Calculated properties

Zn2GeO4 in I-42m, in the Zn2SiO4 lattice by r²SCAN => lowest zone-center optical phonon frequency (negative if imaginary) 140.2 cm^-1